{"formula": "tetragonal Sc3Ag2", "sg": "I4/mmm, tetragonal", "xc": "r2SCAN", "mass density [g/cc]": 5.508, "⟨dNN⟩ [Å]": 2.961, "a-axis lattice constant [Å]": 3.584, "c-axis lattice parameter [Å]": 16.45, "average of the 8 shortest interatomic distances from the Sc site [Å]": 3.069}
{"formula": "orthorhombic Sb2S3(100)/cubic Cu3VSe4(110) interface", "xc": "r2SCAN+rVV10", "interfacial work of separation [J m⁻²]": 0.47, "closest atomic contact across the interface [Å]": 2.20, "interface dipole barrier [eV]": -0.47}
{"formula": "Ca3Si2O7", "sg": "P21/c", "case": "(010) surface, ending in Ca over Ca, Ca and 3 O, from the bulk band edges", "xc": "HSE06", "CBM depth below vacuum [eV]": -0.05}
{"formula": "Ba2Ca2SbBiS", "sg": "I4mm", "case": "(100) surface, 5.2 Å film", "xc": "rev-vdW-DF2", "E_vac − E_VBM [eV]": 3.20}
{"formula": "ZrFeIrAl", "sg": "F-43m", "case": "at 600 K", "xc": "r2SCAN", "cutoff frequency for 50% of the phonon heat transport [cm⁻¹]": 85, "cutoff frequency for 90% of the phonon heat transport [cm⁻¹]": 238}
{"formula": "Sc2Ru3Zn", "sg": "R-3m", "xc": "r2SCAN", "N(EF) [per eV per atom]": 0.61}
{"formula": "1T-HfSe2", "sg": "P-3m1, trigonal", "case": "+3.6% shear strain between [1-100] and [11-20]", "xc": "r2SCAN+rVV10", "strain-induced change in total energy [meV/atom]": 5.233, "shear stress τ [GPa]": 1.843}
{"formula": "Sc2PTe2", "sg": "R-3m", "xc": "r2SCAN+rVV10", "N(EF) [per eV per atom]": 0.47}
{"formula": "HfI2", "sg": "P63/mmc", "xc": "HSE06+D3", "calculated minimum direct energy gap [eV]": 1.38, "mass density [g/cc]": 8.61, "decomposition energy ΔEd (compound minus competing phases) [meV/atom]": 10}
{"formula": "hexagonal KCu2ScB2S6", "sg": "P6_3/m, hexagonal", "xc": "HSE06", "magnetization M [Bohr magnetons per atom]": 0.00}
{"formula": "rhombohedral GeTe", "sg": "R-3m, rhombohedral", "case": "V(Te)^{0} defect, Te-rich", "xc": "r2SCAN+rVV10", "defect formation energy [eV]": 2.13}
{"formula": "cubic MgCu3", "sg": "Pm-3m, cubic", "xc": "r2SCAN", "imaginary part of the dielectric constant due to interband transitions at 3 eV": 10, "imaginary part of the dielectric constant due to interband transitions at 5 eV": 4.7}
{"formula": "tetragonal Ti5Fe4Ga", "sg": "P4/mmm, tetragonal", "xc": "r2SCAN", "mean Bader basin volume V_Bader of Ti [Å^3]": 10.4, "mean Bader basin volume V_Bader of Fe [Å^3]": 17.1, "mean Bader basin volume V_Bader of Ga [Å^3]": 19.0}
{"formula": "monoclinic Ni2Pd5", "sg": "C2/c, monoclinic", "xc": "r2SCAN", "N(EF) [per eV per atom]": 0.85}
{"formula": "orthorhombic Ca3Ag2Au", "sg": "Cmmm, orthorhombic", "xc": "r2SCAN", "PDOS(EF) of calcium 3d orbitals per eV per atom of Ca": 0.82, "PDOS(EF) of silver 4d orbitals per eV per atom of Ag": 0.032, "PDOS(EF) of gold 5d orbitals per eV per atom of Au": 0.047}
{"formula": "tetragonal GaAl3Sb2As2", "sg": "P-4m2, tetragonal", "xc": "r2SCAN+rVV10", "E_f [eV per atom]": -0.39}
{"formula": "orthorhombic TaNbC", "sg": "Fmmm, orthorhombic", "xc": "r2SCAN+SOC", "average volume per atom [Å³/atom]": 13.0}
{"formula": "AgMg2AlS4", "sg": "I-42m", "case": "at 300 K", "xc": "r2SCAN", "median mean free path of heat-carrying phonons [nm]": 29, "median heat-carrier speed [km s⁻¹]": 2.3, "median lifetime of the phonons responsible for heat conduction [ps]": 15}
{"formula": "Sr2ScAlSe5", "sg": "Cmc21", "case": "holes", "xc": "r2SCAN + SOC", "peak relaxation-time-normalized power factor at 300 K [×10¹⁰ W/(m K² s)]": 4.8, "peak relaxation-time-normalized power factor at 600 K [×10¹⁰ W/(m K² s)]": 11, "peak relaxation-time-normalized power factor at 900 K [×10¹⁰ W/(m K² s)]": 17}
{"formula": "tetragonal SnGe4C", "sg": "I-4m2, tetragonal", "xc": "LDA", "remark": "without LO-TO splitting", "ω_max(Γ) [cm⁻¹]": 509}
{"formula": "triclinic BaP8", "sg": "P-1, triclinic", "case": "H(i) defect, in the growth that favours it most", "xc": "r2SCAN with HSE06 band edges", "E_form (EF at midgap) [eV]": 1.17}
{"formula": "trigonal Cs3FBr2", "sg": "P-3m1, trigonal", "xc": "PBEsol", "static dielectric constant ε0": 8.1}
{"formula": "orthorhombic Bi2CuTiS5", "sg": "Cmc2_1, orthorhombic", "xc": "r2SCAN+rVV10", "ħω_p [eV]": 1.70, "RMS Fermi velocity [×10⁵ m/s]": 2.67, "product of electrical resistivity ρ and carrier mean free path λ [×10⁻¹⁶ Ω m²]": 50.1, "minimum unscreened plasma frequency [eV]": 1.08, "plasma frequency along the direction where it is highest [eV]": 2.25, "ρλ product along the best axis [×10⁻¹⁶ Ω m²]": 27.6}
{"formula": "LaAs3O9", "sg": "C2221", "xc": "r2SCAN", "mass density [g/cc]": 4.16}
{"formula": "Cu3Ni(OH)6Cl2", "sg": "R-3m", "xc": "r2SCAN+U", "copper electric field gradient (Vzz) [×10²¹ V/m²]": -15.9, "asymmetry parameter of the electric field gradient at Cu": 0.12, "magnitude of the Cu quadrupole coupling constant [MHz]": 84.6, "highest Cu NQR frequency [MHz]": 42.4, "nickel electric field gradient (Vzz) [×10²¹ V/m²]": -0.25, "asymmetry parameter of the electric field gradient at Ni": 0.45}
{"formula": "Fe2(SO4)3", "sg": "P21/c", "experiment": "ordered moment 4.52 μB (monoclinic, for Fe, neutron diffraction)", "xc": "HSE06", "largest magnitude of the magnetisation integrated over one Fe-centred atomic sphere [Bohr magnetons]": 4.10}
{"formula": "tetragonal Ti3Cu4Zn", "sg": "P4/mmm, tetragonal", "xc": "r2SCAN", "remark": "metallic, and in good metals electrons carry most of the heat", "ratio of bulk modulus to shear modulus": 2.79, "longitudinal wave speed cL [km s⁻¹]": 5.42, "vt [km s⁻¹]": 2.67, "Debye sound velocity vD [km s⁻¹]": 2.99, "Debye temperature [K]": 372, "κL,min [W/(m·K)]": 1.0}
{"formula": "SeICl", "sg": "P1", "xc": "r2SCAN+rVV10", "calculated minimum direct energy gap [eV]": 1.19, "calculated electronic band gap Eg with SOC included [eV]": 1.12}
{"formula": "KNaSnF6", "sg": "Pna21", "xc": "r2SCAN", "remark": "signs depend on the cell's orientation", "Pockels tensor component r51 (electronic part) [pm/V]": -0.03, "Pockels tensor component r13 (electronic part) [pm/V]": -0.03, "Pockels tensor component r23 (electronic part) [pm/V]": 0.01, "Pockels tensor component r42 (electronic part) [pm/V]": 0.01, "Pockels tensor component r33 (electronic part) [pm/V]": -0.02}
{"formula": "trigonal CaSiTeO6", "sg": "P312, trigonal", "xc": "r2SCAN", "frequency of the highest phonon mode [cm⁻¹]": 827, "maximum ωLO(Γ) [cm⁻¹]": 827, "mean phonon frequency [cm⁻¹]": 449, "Debye temperature from the first moment of the phonon density of states [K]": 861, "maximum phonon gap [cm⁻¹]": 31, "zero-point energy correction [meV/atom]": 83.5}
{"formula": "trigonal AlCrAsO6", "sg": "P-31c, trigonal", "xc": "r2SCAN+U", "spectral width of the hyperbolic regime [eV]": 0.19, "mean ε2 over 800–2500 nm (interband only, no Drude term)": 3.3}
{"formula": "Heusler Fe2TiSn", "sg": "Fm-3m", "case": "(100) surface, ending in half a plane of Fe over TiSn", "xc": "r2SCAN", "Fe surface-atom displacement along the outward normal, referenced to the slab center [Å]": 0.06}